Compound	Space group	System	Theory	δIS (Eu, rel. to EuF3) [mm/s]	Signed quadrupole coupling constant (QCC) of Eu [mm/s]	Electric field gradient Vzz at Eu [×10²¹ V/m²]	η of the EFG at Eu
EuCuP	P63/mmc	151Eu Mössbauer spectrum	r2SCAN	-8.7	-5.68	-4.52	0.00